{"formula": "YCuS2", "sg": "P3m1", "xc": "DD-r2SCANH", "calculated E_gap [eV]": 2.58}
{"formula": "Li4OsO5", "sg": "I4/m", "xc": "r2SCAN", "mh (∥ ab) [mₑ]": 5.0, "hole effective mass along the c axis [mₑ]": 7.8}
{"formula": "Cu4MgZnGe2O8", "sg": "P2/m", "case": "temperature: 300", "xc": "r2SCAN", "lattice thermal conductivity along [001] at 300 K obtained by solving the BTE with r2SCAN force constants [W/(m K)]": 20.46}
{"formula": "Sr2Sc2B4O11", "sg": "P-1, no. 2", "xc": "r2SCAN", "per-axis rms displacement of Sr atoms from equilibrium at 0 K [Å]": 0.041, "per-axis rms displacement of Sc atoms from equilibrium at 0 K [Å]": 0.041, "per-axis rms displacement of B atoms from equilibrium at 0 K [Å]": 0.053, "per-axis rms displacement of O atoms from equilibrium at 0 K [Å]": 0.062}
{"formula": "In3Zr", "sg": "I4/mmm, no. 139", "xc": "r2SCAN", "λep": 0.23, "Σλ_ν/λ for the three lowest phonon branches (ν = 1–3) [%]": 30, "critical temperature for superconductivity [K]": 0.00, "Tc (anisotropic) [K]": 0.00, "phonon-enhanced Sommerfeld coefficient [mJ/(K² mol of formula units)]": 3.7, "N_↑(EF) + N_↓(EF) [per eV per atom]": 0.32}
{"formula": "In6Rh4La", "sg": "I-42m, no. 121", "xc": "PBEsol", "minimum optical phonon frequency ω_min at the Γ point (imaginary modes negative) [cm-1]": 37.92}
{"formula": "InP–MgSSe (Se content 37.5%) heterointerface on InP(110)", "xc": "HSE06+SOC", "remark": "this method failed a lab check: barrier for electrons", "Ec(MgS0.625Se0.375) - Ec(InP) [eV]": 0.750}
{"formula": "ZnBa2Ge3", "sg": "Fmmm, no. 69", "xc": "r2SCAN", "interband imaginary permittivity ε″ at 0.5 eV": 21, "interband imaginary permittivity ε″ at 0.75 eV": 17, "interband imaginary permittivity ε″ at 1 eV": 15, "interband imaginary permittivity ε″ at 1.25 eV": 12, "interband imaginary permittivity ε″ at 1.5 eV": 12, "interband imaginary permittivity ε″ at 2 eV": 13}
{"formula": "Sr3ScNb2O9", "sg": "P-3m1", "xc": "r2SCAN", "bulk resistivity times mean free path along the axis where the product is largest [×10⁻¹⁶ Ω m²]": 27.0}
{"formula": "Sc3SeS2", "sg": "C2/m, no. 12", "xc": "r2SCAN+rVV10", "elongation of the Wulff polyhedron": 1, "equilibrium crystal shape (ECS) flatness": 1, "area fraction of the dominant facet family in the Wulff shape [%]": 67, "Wulff-shape surface energy Σγ_hkl A_hkl/ΣA_hkl [J m⁻²]": 0.78, "formation energy at a particle size of 5 nm [eV/atom]": -1.917, "ECS sphericity": 0.81}
{"formula": "SnPdY2", "sg": "Amm2, no. 38", "xc": "MACE-MPA-0 (machine-learned potential)", "atomic volume [Å3/atom]": 25.5}
{"formula": "Ca2CrMoO8", "sg": "I-4m2", "xc": "LDA", "ΔEf [eV/atom]": -2.75}